* IrMn (P4/mmm, no. 123): MACE-MPA-0 (machine-learned potential) cell volume V (Z = 1) 27.30 Å³, volume per atom 13.65 Å³
* CN2Nb3 (Cm, no. 8): BLYP cell volume V (Z = 2) 140.9 Å³
* CuO5TeTi (P-1, no. 2): r2SCAN+rVV10 cell volume V 958.4 Å³, number of atoms in the cell 80
* rock-salt SrS (Fm-3m): hybrid DFT (HSE06) cell volume V 220.3 Å³, number of formula units Z 4
* V3O7 (P4/nmm): DFT (r2SCAN) cell volume V 692.4 Å³, number of atoms in the cell 60
* Ta8Rh (I4/mmm): DFT (r2SCAN) cell volume V 314.3 Å³, number of atoms in the cell 18, volume per atom 17.46 Å³
* Ca2Sb (P4/nmm, no. 129): SevenNet-l3i5 (machine-learned potential) cell volume V 193.7 Å³, number of atoms in the cell 6, volume per atom 32.28 Å³
* Cl5CuK4 (R3m, no. 160): MACE-MPA-0 (machine-learned potential) cell volume V (hexagonal axes, Z = 3) 1135 Å³
* CoMn2Ni (P4/mmm, no. 123): hybrid DFT (HSE06) cell volume V 49.84 Å³, number of atoms in the cell 4
* orthorhombic silicon phosphide: r2SCAN0 cell volume V 1045 Å³, number of atoms in the cell 48
* Cs2HgTe (Fm-3m, no. 225): DFT (r2SCAN) cell volume V (Z = 4) 728.3 Å³
* Nb6Pt3Cu2Ni (C2/m): PET-OMat-S (machine-learned potential) cell volume V (Z = 2) 377.9 Å³
* As2CNb3 (P63/mmc, no. 194): r2SCAN+rVV10 cell volume V 183.7 Å³, number of atoms in the cell 12, volume per atom 15.31 Å³
* Cr3LaSn (Pmma, no. 51): DFT (r2SCAN) cell volume V 823.2 Å³, number of atoms in the cell 40, volume per atom 20.58 Å³
* Ca8InAl2 (Immm): DFT (r2SCAN) cell volume V (22 atoms) 704.0 Å³, volume per atom 32.00 Å³
* F6FeLiTl2 (P-3m1, no. 164): AM05 cell volume V (10 atoms) 156.7 Å³